compound; space group; system; method; remark; result
Cu2YKO4; P4/mmm, #123; (001) surface; r2SCAN; may be polar; surface formation energy 1.0 J m-2
ScSiSe3; R-3; Se vacancy; r2SCAN+rVV10 with HSE06 band edges; -; "zero-phonon transition energy for electron capture by the q = +1 defect 1.13 eV; relaxation energy for electron capture in charge state +1 0.66 eV; mean phonon energy E_ph for capture of an electron by the +1 charge state 27 meV; lower bound on the Huang–Rhys factor S for electron capture in charge state +1 24.7; classical barrier height E_b for radiationless electron capture at defect charge +1 0.08 eV; luminescence peak if a centre of charge +1 captures an electron radiatively 0.46 eV"
Sn2Zr3S8; C2/m, #12; n-type carriers; HSE06+SOC; -; "maximum power factor per unit relaxation time (PF/τ) at room temperature 6.6 ×10¹⁰ W/(m K² s); maximum power factor per unit relaxation time (PF/τ) at 600 K 19 ×10¹⁰ W/(m K² s); maximum power factor per unit relaxation time (PF/τ) at 900 K 31 ×10¹⁰ W/(m K² s)"
Ga2InZn2As3Te2; C2, #5; -; r2SCAN+rVV10; -; "E_b (hydrogenic donor) 5.2 meV; effective donor Bohr radius a_D 106.0 angstrom; static dielectric constant for point-charge screening 13.1"
CaNa2AsF; P4/mmm, #123; -; r2SCAN; -; non-SOC r2SCAN band gap 1.75 eV
CuMnCr2O6; P1; -; r2SCAN+U; -; magnetisation μ_0M 0.96 T
AlF3; P4/nmm; -; r2SCAN; -; "optical dielectric constant 1.85; min. optical phonon freq. (Γ point) 13 cm⁻¹; highest zone-centre vibrational frequency including the LO shift 822 cm⁻¹"
dicesium disulfide; P41212, #92; -; r2SCAN+rVV10; -; "5p orbital population per Cs atom (occupied states) 6.0; normalized first moment of the occupied Cs 5p projected density of states about the VBM -8.46 eV; 3p orbital population per S atom (occupied states) 4.9; normalized first moment of the occupied S 3p projected density of states about the VBM -2.03 eV"